Computed values

| compound | symmetry | system | theory | remark | result |
|---|---|---|---|---|---|
| C4H8AsOPS2 | #2 | - | r2SCAN+rVV10 shifted to the HSE06 gap | - | absorption threshold for vertical transitions at α = 1 μm⁻¹ 4.29 eV; computed energy difference ΔE (absorption onset minus band gap) 0.12 eV; absorption threshold for vertical transitions at α = 10 μm⁻¹ 4.62 eV; α_direct at λ = 589 nm 0.00 per μm; ideal PCE at 0.5 μm absorber thickness (direct transitions only) 0.0 % |
| indium zirconium fluoride (In2ZrF6) | #12 | uniaxial strain ε = +1% along [100] | DFT (PBEsol) | - | lowest optical phonon frequency at Γ (imaginary shown as negative) 36.10 cm^-1; mean high-frequency relative permittivity 3.321; long-wavelength refractive index n_∞ averaged over polarisation directions 1.822 |
| lanthanum carbonate fluoride | #189 | missing oxygen atom (v_{O}), Wyckoff site 3g, x = 0.42, y = 0, z = 0.5 | hybrid DFT (HSE06) | The perfect crystal gains by a distortion that a defect or a carrier set off in another calculation, so it is probably unstable at 0 K, and these numbers are for the undistorted form | trap level E_t − E_v (+2/+1) 2.75 eV; trap depth E_c − E_t (+2/+1) 4.09 eV; trap level E_t − E_v (+1/0) 2.89 eV; trap depth E_c − E_t (+1/0) 3.95 eV; trap level E_t − E_v (0/-1) 5.81 eV; trap depth E_c − E_t (0/-1) 1.03 eV |
| NaTm(SO4)2 | P21/m | - | DFT (r2SCAN) | - | second-order elastic constant C11 92.8 GPa; second-order elastic constant C12 24.7 GPa; second-order elastic constant C13 14.2 GPa; second-order elastic constant C22 158 GPa; second-order elastic constant C23 31.2 GPa; second-order elastic constant C33 46.9 GPa |